Calculated properties

1. MnPtCu2 in I4/mmm, uniaxially strained by +4.5% along [110], zero transverse strain: DFT-PBEsol total magnetic moment per atom 1.03 μB/atom
2. Ba3CaLa2Cu6O13 in Cm: r2SCAN+U total magnetic moment per atom 0.00 μB/atom